Q: What does DFT (r2SCAN) give for monoclinic AgGeF5 [No. 15]?
A: The electron density of states mass is 0.53 m_e, the effective density of conduction states at 300 K is 9.7e+18 per cm³, the distance to the next conduction band is 3.23 eV, the hole mass is 50 m_e, the hole density of states mass is 39 m_e and the effective density of valence states at 300 K is 6e+21 per cm³.

Q: What does DFT (r2SCAN) give for monoclinic Cu7BaK3S6 [No. 12]?
A: The electron density of states mass is 1.1 m_e, the effective density of conduction states at 300 K is 2.8e+19 per cm³, the distance to the next conduction band is 1.10 eV, the hole mass is 0.90 m_e, the hole density of states mass is 1.8 m_e and the effective density of valence states at 300 K is 6.2e+19 per cm³.

Task: estimate the r2SCAN+U result for monoclinic FeCaF5 [No. 14].
Answer: electron density of states mass 47 m_e, effective density of conduction states at 300 K 8.1e+21 per cm³, distance to the next conduction band of its spin 0.00 eV, hole mass 10 m_e, hole density of states mass 11 m_e and effective density of valence states at 300 K 9.6e+20 per cm³

Task: estimate the r2SCAN+rVV10 result for cubic RhTl2NaCl6 [No. 225].
Answer: electron density of states mass 1.6 m_e, effective density of conduction states at 300 K 5e+19 per cm³, distance to the next conduction band 0.70 eV, hole mass 3.1 m_e, hole density of states mass 18 m_e and effective density of valence states at 300 K 1.9e+21 per cm³

Q: What does r2SCAN+rVV10 give for triclinic C24H20BrNO3 [No. 1]?
A: The electron density of states mass is 4.9 m_e, the effective density of conduction states at 300 K is 2.7e+20 per cm³, the distance to the next conduction band is 0.11 eV, the hole mass is 34 m_e, the hole density of states mass is 14 m_e and the effective density of valence states at 300 K is 1.3e+21 per cm³.

Task: estimate the r2SCAN+rVV10 result for monoclinic CaBaSiS4 [No. 11].
Answer: electron density of states mass 0.86 m_e, effective density of conduction states at 300 K 2e+19 per cm³, distance to the next conduction band 0.75 eV, hole mass 1.2 m_e, hole density of states mass 1.8 m_e and effective density of valence states at 300 K 6.1e+19 per cm³

Task: estimate the r2SCAN+rVV10 result for triclinic (NH4)2Cu2P6O18·8H2O [No. 2].
Answer: electron density of states mass 11 m_e, effective density of conduction states at 300 K 8.9e+20 per cm³, distance to the next conduction band of its spin 0.24 eV, distance to the conduction bottom of the other spin 2.96 eV, hole density of states mass 12 m_e and effective density of valence states at 300 K 1.1e+21 per cm³

Task: estimate the DFT (r2SCAN) result for monoclinic DyPm2Li3S6 [No. 12].
Answer: electron density of states mass 1.2 m_e, effective density of conduction states at 300 K 3.2e+19 per cm³, distance to the next conduction band 0.58 eV, hole mass 0.97 m_e, hole density of states mass 2.3 m_e and effective density of valence states at 300 K 9e+19 per cm³